First-principles data

Pb5Zr3Sn2O15 (space group R3m)
functional: MACE-MPA-0 (machine-learned potential)
cell volume V (hexagonal axes, 75 atoms): 1122 Å³

Al7 Cu2 Y3 (space group R3̄m, No. 166)
functional: r²SCAN
unit cell volume (hexagonal axes, Z = 3): 658.1 Å³
volume per atom: 18.28 Å³

K2RbScCl6 (space group Fm-3m)
functional: PBEsol
cell volume: 1313 Å³
number of formula units Z: 4

Cs2 Li1 Mn1 O4 (space group Cmc2₁, No. 36)
functional: r2SCAN+U
unit cell volume: 593.3 Å³
number of formula units Z: 4
volume per atom: 18.54 Å³